Computed values

When a Dy dopant on a Li site in lithium tantalum oxide (Li$_8$Ta$_2$O$_9$) (space group No. 2) (Wyckoff 2i, at 0.29 0.63 0.05 in direct coordinates) is calculated with HSE06 (remark: further charges may be stable; 4f levels left out), the (+/2+) double donor level above the valence band is 4.70 eV, the (+/2+) double donor level below the conduction band is 0.86 eV, the (0/+) donor level above the valence band is 5.05 eV and the (0/+) donor level below the conduction band is 0.51 eV. When Li on Mg's site in Mg4P6N12S (space group I-43m) is calculated with r2SCAN with HSE06 band edges (remark: further charges may be stable), the (-/0) acceptor level above the valence band is 1.47 eV and the (-/0) acceptor level below the conduction band is 4.88 eV. When a F dopant on a S site in hafnium sulfide (HfS$_2$) (space group No. 227) is calculated with HSE06, the (0/+) donor level above the valence band is 1.43 eV and the (0/+) donor level below the conduction band is 0.00 eV. When an In dopant on a Cd site in ordered Cd$_{0.5}$Zn$_{0.5}$Te (space group No. 160) is calculated with DD-RSH-CAM, the (-/+) transition level above the valence band is 1.98 eV and the (-/+) transition level below the conduction band is 0.13 eV. When interstitial H in alpha-Ga$_2$O$_3$ is calculated with HSE06, the (0/+) donor level above the valence band is 4.60 eV and the (0/+) donor level below the conduction band is 0.02 eV. When a pair made of the Al vacancy and a Si dopant on an Al site in θ-Al$_2$O$_3$ (space group No. 12) is calculated with HSE06 (remark: the host may rearrange around Si_Al–v_Al(+1); the host may rearrange around Si_Al–v_Al(0)), the (0/+) donor level above the valence band is 0.63 eV and the (0/+) donor level below the conduction band is 5.94 eV. When interstitial H in gold niobium telluride (Au$_3$NbTe$_4$) (space group No. 215) is calculated with HSE06, the (-/+) transition level above the valence band is 0.38 eV and the (-/+) transition level below the conduction band is 1.20 eV. When a N dopant on an O site in laurionite-type HIOPb is calculated with r2SCAN with HSE06 band edges, the (+/2+) double donor level above the valence band is 0.69 eV, the (+/2+) double donor level below the conduction band is 3.00 eV, the (0/+) donor level above the valence band is 0.74 eV, the (0/+) donor level below the conduction band is 2.94 eV, the (-/0) acceptor level above the valence band is 0.89 eV and the (-/0) acceptor level below the conduction band is 2.79 eV.